First-principles data

Q: What does r²SCAN give for Be3RhN3 (P63/mmc)?
A: The ΔHf is -0.6 eV per atom.

Task: estimate the r²SCAN result for Ac1 O6 Sr1 Ti2 (Fm-3m).
Answer: ΔHf -3.5 eV per atom

Q: What does GGA-PBE give for ordered Zr0.25Ti0.75N (Cmmm)?
A: The ΔHf is -1.9 eV per atom.

Task: estimate the r2SCAN+rVV10 result for Br2 H4 In1 N1 (F-43m).
Answer: ΔHf -0.6 eV per atom